According to GGA-PBEsol, NbRh4Al (F-43m, #216) (on the lattice of NbCo4Al) has a polycrystalline Poisson's ratio ν (Hill average) of 0.366, a vL (polycrystal) of 8.419 km/s, a shear sound speed (polycrystalline) of 3.868 km/s and a θD^el of 570.4 K.

According to r²SCAN, full-Heusler TiFe2Ge has a polycrystalline Poisson's ratio ν (Hill average) of 0.238, a vL (polycrystal) of 7.270 km/s, a shear sound speed (polycrystalline) of 4.265 km/s and a θD^el of 618.1 K.